Calculated properties

lithium formate monohydrate (CH3LiO3) was studied in r2SCAN and r2SCAN+rVV10 (remark: signs depend on the cell's orientation), where its electro-optic coefficient r13 equals -1.70 pm/V, its electro-optic coefficient r42 equals -1.67 pm/V, its electro-optic coefficient r33 equals 1.41 pm/V, its electro-optic coefficient r51 equals -0.86 pm/V and its electro-optic coefficient r23 equals -0.02 pm/V.
Li2SeO4·H2O (space group P21, No. 4) was studied in DFT-r2SCAN (remark: signs depend on the cell's orientation), where its electro-optic coefficient r61 equals 0.03 pm/V and its electro-optic coefficient r63 equals 0.02 pm/V.
SrIn(BF4)F2 (space group P1, No. 1) was studied in r2SCAN and r2SCAN+rVV10 (remark: signs depend on the cell's orientation), where its electro-optic coefficient r11 equals -4.09 pm/V, its electro-optic coefficient r12 equals -1.90 pm/V, its electro-optic coefficient r61 equals 1.66 pm/V, its electro-optic coefficient r23 equals -1.39 pm/V, its electro-optic coefficient r31 equals -0.97 pm/V and its electro-optic coefficient r13 equals -0.95 pm/V.
ZrSe2 (space group P63mc, No. 186) was studied in r2SCAN and r2SCAN+rVV10 (remark: signs depend on the cell's orientation), where its electro-optic coefficient r33 equals 3.75 pm/V, its electro-optic coefficient r51 equals -1.80 pm/V and its electro-optic coefficient r13 equals -0.01 pm/V.
NaY3SiS7 (space group P63, No. 173) was studied in DFT-r2SCAN (remark: signs depend on the cell's orientation), where its electro-optic coefficient r13 equals 2.03 pm/V, its electro-optic coefficient r33 equals -1.52 pm/V, its electro-optic coefficient r51 equals 0.38 pm/V and its electro-optic coefficient r41 equals -0.17 pm/V.
Within DFT-r2SCAN, Ca11Al14O32 (space group C2, No. 5) (remark: signs depend on the cell's orientation) is found to have an electro-optic coefficient r12 of 0.49 pm/V, an electro-optic coefficient r61 of 0.48 pm/V, an electro-optic coefficient r22 of -0.46 pm/V, an electro-optic coefficient r63 of 0.25 pm/V, an electro-optic coefficient r52 of 0.21 pm/V and an electro-optic coefficient r41 of 0.17 pm/V.
Ag6TaVS8 (space group P-4m2, No. 115) was studied in r2SCAN and r2SCAN+rVV10 (remark: signs depend on the cell's orientation), where its electro-optic coefficient r13 equals -0.25 pm/V and its electro-optic coefficient r51 equals -0.21 pm/V.
Within DFT-r2SCAN, wurtz-stannite Cu2HgSiS4 (remark: signs depend on the cell's orientation) is found to have an electro-optic coefficient r33 of 3.33 pm/V, an electro-optic coefficient r51 of -3.03 pm/V, an electro-optic coefficient r13 of -2.28 pm/V, an electro-optic coefficient r23 of -1.60 pm/V and an electro-optic coefficient r42 of -1.30 pm/V.
Within DFT-r2SCAN, AuAsO4 (space group I-4, No. 82) (remark: signs depend on the cell's orientation) is found to have an electro-optic coefficient r51 of 4.11 pm/V, an electro-optic coefficient r41 of -3.67 pm/V, an electro-optic coefficient r13 of 2.70 pm/V and an electro-optic coefficient r63 of -1.90 pm/V.
Al9Si2O16(BO3) (space group Cm, No. 8) was studied in DFT-r2SCAN (remark: signs depend on the cell's orientation), where its electro-optic coefficient r11 equals -0.42 pm/V, its electro-optic coefficient r33 equals -0.39 pm/V, its electro-optic coefficient r31 equals -0.19 pm/V, its electro-optic coefficient r62 equals -0.18 pm/V, its electro-optic coefficient r42 equals -0.16 pm/V and its electro-optic coefficient r13 equals -0.15 pm/V.
Within DFT-r2SCAN, HfOSe (space group P213, No. 198) (remark: signs depend on the cell's orientation) is found to have an electro-optic coefficient r41 of -2.73 pm/V.
ZnBeTe2 (space group Pna21, No. 33) was studied in r2SCAN and r2SCAN+rVV10 (remark: signs depend on the cell's orientation), where its electro-optic coefficient r33 equals 2.24 pm/V, its electro-optic coefficient r23 equals -1.04 pm/V, its electro-optic coefficient r42 equals -0.85 pm/V, its electro-optic coefficient r51 equals -0.83 pm/V and its electro-optic coefficient r13 equals -0.80 pm/V.
IrSi3As2 (space group P1) was studied in DFT-r2SCAN (remark: signs depend on the cell's orientation), where its electro-optic coefficient r12 equals 0.20 pm/V, its electro-optic coefficient r61 equals 0.14 pm/V, its electro-optic coefficient r63 equals 0.13 pm/V, its electro-optic coefficient r32 equals -0.11 pm/V, its electro-optic coefficient r42 equals 0.01 pm/V and its electro-optic coefficient r51 equals 0.00 pm/V.
KBe2(BO3)F2 (space group R32) was studied in DFT-r2SCAN (remark: signs depend on the cell's orientation), where its electro-optic coefficient r11 equals 0.50 pm/V and its electro-optic coefficient r41 equals -0.13 pm/V.
Within r2SCAN and r2SCAN+rVV10, ordered Mg0.5Hg0.5Te (space group Pmn21, No. 31) (remark: signs depend on the cell's orientation) is found to have an electro-optic coefficient r13 of 11.7 pm/V, an electro-optic coefficient r51 of 10.8 pm/V, an electro-optic coefficient r23 of -8.20 pm/V, an electro-optic coefficient r42 of -7.65 pm/V and an electro-optic coefficient r33 of 1.01 pm/V.
Sm3TaO7 (space group C2221) was studied in DFT-r2SCAN (remark: signs depend on the cell's orientation), where its electro-optic coefficient r41 equals 0.62 pm/V, its electro-optic coefficient r63 equals -0.30 pm/V and its electro-optic coefficient r52 equals 0.09 pm/V.
Zn2GeSe4 (space group I-42m) was studied in DFT-r2SCAN (remark: signs depend on the cell's orientation), where its electro-optic coefficient r41 equals 4.16 pm/V and its electro-optic coefficient r63 equals 3.80 pm/V.
Within r2SCAN and r2SCAN+rVV10, ordered W0.75Mo0.25S2 (space group P-6m2, No. 187) (remark: signs depend on the cell's orientation) is found to have an electro-optic coefficient r22 of -0.09 pm/V.
Within DFT-r2SCAN, BaAl2SiS6 (space group P1, No. 1) (remark: signs depend on the cell's orientation) is found to have an electro-optic coefficient r33 of -2.53 pm/V, an electro-optic coefficient r21 of 1.66 pm/V, an electro-optic coefficient r43 of 1.59 pm/V, an electro-optic coefficient r22 of -1.54 pm/V, an electro-optic coefficient r11 of -1.54 pm/V and an electro-optic coefficient r62 of 1.49 pm/V.
Within DFT-r2SCAN, ordered Mg0.5Hg0.5SiP2 (space group I-4, No. 82) (remark: signs depend on the cell's orientation) is found to have an electro-optic coefficient r63 of 3.47 pm/V, an electro-optic coefficient r41 of 3.46 pm/V, an electro-optic coefficient r13 of -0.21 pm/V and an electro-optic coefficient r51 of -0.10 pm/V.
Within r2SCAN and r2SCAN+rVV10, MgGaAlTeSe3 (space group P1, No. 1) (remark: signs depend on the cell's orientation) is found to have an electro-optic coefficient r22 of -0.36 pm/V, an electro-optic coefficient r51 of -0.35 pm/V, an electro-optic coefficient r21 of -0.34 pm/V, an electro-optic coefficient r12 of -0.20 pm/V, an electro-optic coefficient r61 of -0.11 pm/V and an electro-optic coefficient r62 of 0.03 pm/V.
AgHg2BS4 (space group Pmn21, No. 31) was studied in DFT-r2SCAN (remark: signs depend on the cell's orientation), where its electro-optic coefficient r23 equals -10.1 pm/V, its electro-optic coefficient r51 equals -9.81 pm/V, its electro-optic coefficient r33 equals 7.16 pm/V, its electro-optic coefficient r42 equals -2.95 pm/V and its electro-optic coefficient r13 equals -1.43 pm/V.
Within r2SCAN and r2SCAN+rVV10, MgCd2Se2S (space group Cmc21) (remark: signs depend on the cell's orientation) is found to have an electro-optic coefficient r33 of -2.44 pm/V, an electro-optic coefficient r42 of 1.35 pm/V, an electro-optic coefficient r23 of 1.32 pm/V, an electro-optic coefficient r13 of 1.26 pm/V and an electro-optic coefficient r51 of 1.14 pm/V.
Within DFT-r2SCAN, brownmillerite Sr2ScGaO5 (remark: signs depend on the cell's orientation) is found to have an electro-optic coefficient r33 of -2.88 pm/V, an electro-optic coefficient r13 of 1.85 pm/V, an electro-optic coefficient r51 of 1.00 pm/V, an electro-optic coefficient r42 of 0.44 pm/V and an electro-optic coefficient r23 of 0.26 pm/V.